Computed values

formula & symmetry & method & Fröhlich effective mass for holes [m₀] & electron Fröhlich mass [m₀] \\
\hline
rock-salt MgS & Fm-3m & r²SCAN & 1.1 & 0.35 \\